Task: estimate the DFT-HSE06 result for BeP2N4 [Fd-3m].
Answer: magnetic moment 0.00 μB/formula unit

Q: What does DFT-HSE06 give for trigonal Bi3 O18 Os3 Rb2 Sc2 Ti1 [P3, no. 143]?
A: The magnetic moment is 0.00 μB/formula unit.

Q: What does DFT-r2SCAN give for monoclinic Ba1 Ca1 S2 [C2/m, no. 12]?
A: The magnetic moment is 0.00 μB/formula unit.

Task: estimate the DFT-r2SCAN result for orthorhombic Al1 Ga2 La6 [Immm, no. 71].
Answer: magnetic moment 0.6 μB/formula unit

Task: estimate the DFT-r2SCAN result for tetragonal Au2 Cd2 La1 [I4/mmm, no. 139].
Answer: magnetic moment 0.00 μB/formula unit

Q: What does DFT-r2SCAN give for orthorhombic B4 Mn2 Ta1 [Immm, no. 71]?
A: The magnetic moment is 4.64 μB/formula unit.

Task: estimate the r2SCAN+rVV10 result for rhombohedral Ge2 N7 Ti4 [R-3m, no. 166].
Answer: magnetic moment 0.00 μB/formula unit

Task: estimate the r2SCAN+U result for monoclinic F6 Fe1 Pd1 [C2/c, no. 15] (remark: the magnetic order is undecided).
Answer: magnetic moment 0.00 μB/formula unit

Task: estimate the DFT-r2SCAN result for trigonal Cu2 P2 U1 [P-3m1, no. 164] (remark: other calculations of this phase find no net moment).
Answer: magnetic moment 2.00 μB/formula unit

Q: What does DFT (LDA) give for CaLa2CrO6 [R-3] (remark: another spin order may be lower)?
A: The magnetic moment is 2.0 μB/formula unit.

Task: estimate the HSEsol result for Cu8Mg4Ge4Te15Se [Cm].
Answer: magnetic moment 0.00 μB/formula unit

Task: estimate the r2SCAN-L result for hexagonal Ge3 Ti5 [P63/mcm, no. 193].
Answer: magnetic moment 0.00 μB/formula unit